Formula; Symmetry; Case; Functional; Remark; Result; experimental value
Tb3Cu4Sn4; Immm, no. 71; -; r²SCAN; -; "CIELAB lightness 75; a* -1; CIE 1976 b* coordinate -2; chroma C* 2"; -
SrVOF5; Pbcm, no. 57; -; r²SCAN; -; "E above hull 0.0 meV per atom; crystal binding energy relative to isolated atoms 5.15 eV/atom; ρ_calc 3.85 g cm⁻³"; -
Lu2RuSnO7; Fd-3m, no. 227; chemically disordered alloy; r²SCAN; -; "average nearest-neighbor distance d(Ru–O) 2.00 angstrom; average nearest-neighbor distance d(Sn–O) 2.04 angstrom"; -
TmFe2O4; C2/m, no. 12; -; r²SCAN+U; -; "main component V_zz of the EFG tensor at Fe 6.70 ×10²¹ V/m²; η of the EFG at Fe 0.20"; -
CaCoPtGe2; I-4m2, no. 119; -; r²SCAN; -; "modulus of rigidity (G) 50.6 GPa; elastic modulus (E) 130 GPa; ν 0.28; ρ_calc 8.26 g cm⁻³; incompressibility K 99.9 GPa; Ranganathan–Ostoja-Starzewski anisotropy index 0.14"; -
NaBS2O8; P2/c; B vacancy, in the growth that favours it most; r²SCAN with HSE06 band edges; further charges may be stable; defect formation energy E^f for a mid-gap Fermi level 0.91 eV; -
MgZn2Te2Se; Cmc21, no. 36; -; HSE; -; "calculated minimum direct energy gap 2.70 eV; calculated electronic band gap E_g with SOC included 2.46 eV"; -
Cu3Tl2SeS; R3m, no. 160; -; LDA; doubtful: it includes the strain energy of another functional's geometry; formation energy from the elements -0.17 eV/atom; -
KFeCr2O8; C2/m, no. 12; -; r²SCAN+U; -; "modulus of rigidity (G) 19.8 GPa; elastic modulus (E) 49.2 GPa; ν 0.24; ρ_calc 2.99 g cm⁻³; incompressibility K 25.0 GPa; Ranganathan–Ostoja-Starzewski anisotropy index 1.8"; -
Nb2Ni2In; P42/mnm, no. 136; -; r²SCAN; -; mean imaginary part of the interband dielectric function from 800 to 2500 nm 50; -
C12H14Cl2N2O2; C2/c, no. 15; -; r²SCAN+rVV10; -; "E above hull 236 meV per atom; crystal binding energy relative to isolated atoms 4.72 eV/atom; ρ_calc 1.53 g cm⁻³"; -
potassium arsenite; Pbcm, no. 57; n-type carriers; HSE06+SOC; -; "Seebeck coefficient (1e+18 cm⁻³ doping, 900 K) -826 μV K⁻¹; Seebeck coefficient (1e+19 cm⁻³ doping, 900 K) -627 μV K⁻¹; Seebeck coefficient (1e+20 cm⁻³ doping, 900 K) -429 μV K⁻¹; Seebeck coefficient (1e+21 cm⁻³ doping, 900 K) -232 μV K⁻¹"; -
HfAl2; P63/mmc, no. 194; -; a learned potential, harmonic, on a structure that the potential relaxed and DFT didn't; -; "frequency of the softest zone-centre optic mode with a machine-learning interatomic potential (negative when imaginary) 95 cm-1; MLIP highest zone-center phonon frequency without the non-analytical correction 492 cm-1; MLIP-predicted frequency of the softest cell-doubling mode (negative for an unstable mode) 62 cm-1; frequency of the most unstable phonon mode with a machine-learned interatomic potential (negative, or 0 if all modes are stable) 0 cm-1; phonon ω_max (MLIP) 492 cm-1; ⟨ω_ph⟩ (ML potential) 225 cm-1"; -
ZrVGe; I4/mmm, no. 139; -; GGA-PBEsol; -; atomic volume 16.5 Å³/atom; -
Sc6Ge2SbSe3; C2/m; -; r²SCAN; -; elastic constant C46 -8.2 GPa; -
CuPtS4; C2/c; -; r²SCAN+rVV10; -; "modulus of rigidity (G) 18.8 GPa; elastic modulus (E) 46.6 GPa; ν 0.24; ρ_calc 4.93 g cm⁻³; incompressibility K 8.1 GPa; Ranganathan–Ostoja-Starzewski anisotropy index 32"; -
TaAl6; -; (101)-oriented film, film thickness ~8 Å, {771}-oriented with respect to the parent cubic axes, Ga in place of the outermost Al; GGA-PBEsol; -; DOS within ~0.2 eV of E_F 0.561 states/eV per atom; -
zincblende aluminum arsenide; F-43m, no. 216; -; r²SCAN; -; "dν/dP of the highest-wavenumber mode 5.5 cm-1/GPa; −d ln ω_max/d ln V 1.17; lowest mode Grüneisen parameter γ_i, excluding modes below 50 cm-1 1.17; bulk modulus B 76 GPa"; bulk modulus = 75.3 GPa
HfNbSi; Pnma, no. 62; -; r²SCAN; -; "ε_2 at 3 eV excluding the intraband (Drude) term 14; ε_2 at 5 eV excluding the intraband (Drude) term 10"; -
Sr2Pt4CuSb3; P-4m2, no. 115; -; r²SCAN; -; "Pt–Sb nearest-neighbor distance 2.60 angstrom; Pt–Cu nearest-neighbor distance 2.61 angstrom; Sr–Cu nearest-neighbor distance 3.43 angstrom"; -
tetragonal SnO2 (110) with a hexagonal Ti2GaC (10-10) overlayer; -; -; r²SCAN+rVV10; this method failed a lab check: work of separation; ideal work of separation 2.13 J/m^2; -
Sc5Cu4Au; P4/mmm; -; r²SCAN; -; DOS at E_F with SOC 0.62 per eV per atom; -
SrVSbO6; P-31c; -; r²SCAN; -; valence-band separation E_v1 − E_v2 0.00 eV; -
Mg2Be4Se3Te3; P3m1, no. 156; -; LDA; doubtful; electron effective mass 0.38 m_0; -
Eu5Pd2; C2/c, no. 15; -; r²SCAN; -; "Drude plasma energy ħΩ_p 1.65 eV; √⟨v_F²⟩ 2.05 ×10⁵ m/s; electrical resistivity times electron MFP 42.4 ×10⁻¹⁶ Ω m²; smallest principal plasma frequency 1.46 eV; maximum Drude plasma frequency 1.79 eV; ρλ product along the best axis 35.7 ×10⁻¹⁶ Ω m²"; -
In3GaO6; Ia-3; holes; HSE06+SOC; -; "Seebeck coefficient (1e+18 cm⁻³ doping, 900 K) 866 μV K⁻¹; Seebeck coefficient (1e+19 cm⁻³ doping, 900 K) 668 μV K⁻¹; Seebeck coefficient (1e+20 cm⁻³ doping, 900 K) 470 μV K⁻¹; Seebeck coefficient (1e+21 cm⁻³ doping, 900 K) 271 μV K⁻¹"; -
Sc4CSb2N; P-3m1; -; r²SCAN; -; density of states at the Fermi level 0.51 per eV per atom; -
UAsSe4; P2/m, no. 10; -; r²SCAN+rVV10; -; U-projected spin moment magnitude from a calculation with spin-orbit coupling 1.23 μ_B; -
(001) Pb4Se3S surface; P4/mmm, no. 123; -; r²SCAN+rVV10; -; surface formation energy 0.37 J/m^2; -
CaPd5Si2; Immm, no. 71; -; r²SCAN; -; formation energy from the elements -0.74 eV/atom; -
HfZrNi4Si4; Cmme, no. 67; superlattice with 2/2 periodicity; MACE-MPA-0 (machine-learned potential); -; formation energy from the elements -0.80 eV/atom; -
NbCoRuAl; F-43m, no. 216; -; r²SCAN; -; "average Bader volume of Nb 12.9 Å3; average Bader volume of Co 14.4 Å3; average Bader volume of Ru 21.9 Å3; average Bader volume of Al 6.7 Å3"; -